Compound	Symmetry	Case	Method	Remark	Surface electron affinity χ [eV]
(100) orthorhombic KNd2CuS4 surface	Cmcm	KNd2CuS4 termination above KNd2CuS4, from the bulk band edges	HSE06	4f levels left out	3.2